- Ag4As [I4/m]: r2SCAN meta-GGA formation energy 0.09 eV per atom
- BaYGa3O7 [Cmm2]: r²SCAN + spin-orbit coupling spin-splitting energy ΔE (VB) 0.00 meV, spin-splitting coefficient αVB 0.05 eV Å, spin splitting of the conduction band 0.00 meV
- TlCu(CO3)(OH) [P63/m]: r²SCAN+rVV10 K/G 1.82, longitudinal acoustic velocity 3.20 km s⁻¹, shear-wave speed cs 1.80 km s⁻¹, average acoustic velocity 2.01 km s⁻¹, θD 256 K, minimum lattice thermal conductivity 0.70 W m⁻¹ K⁻¹
- Ba(OH)Br·2H2O [P4/nmm]: r²SCAN and r²SCAN+rVV10 static dielectric constant κ 6.8